InGa<sub>3</sub>TeSe<sub>2</sub>S (#8) was studied in r2SCAN+D3(BJ), where its cell volume V (16 atoms) equals 429.6 Å³. Within r2SCAN+rVV10, Be2H2(NH2)Br (C2) is found to have a volume of the unit cell (Z = 2) of 162.4 Å³. La4Rh3Cu (Pmm2) was studied in r²SCAN, where its cell volume V (8 atoms) equals 191.8 Å³ and its volume per atom equals 23.97 Å³. GdY<sub>2</sub>Cd<sub>3</sub> (#123) was studied in r²SCAN, where its unit cell volume (Z = 1) equals 157.6 Å³. K<sub>4</sub>ClF<sub>3</sub> (#221) was studied in PBEsol, where its conventional cell volume equals 178.6 Å³ and its number of formula units Z equals 1. SrLa<sub>2</sub>HfO<sub>6</sub> (#146) was studied in MACE-MPA-0 (machine-learned potential), where its unit cell volume (hexagonal axes) equals 488.2 Å³ and its number of atoms in the cell equals 30. Within MACE-MPA-0 (machine-learned potential), CaPbZrHfO6 (R3m) is found to have a unit cell volume (hexagonal axes) of 441.6 Å³ and a number of atoms in the cell of 30. Within EAM (force field), TaCu<sub>2</sub> (#69) (remark: doubtful: it relaxed to a cell whose proportions differ from the given one's by over 8%) is found to have a unit cell volume of 162.0 Å³, a number of formula units Z of 4 and a volume per atom of 13.50 Å³.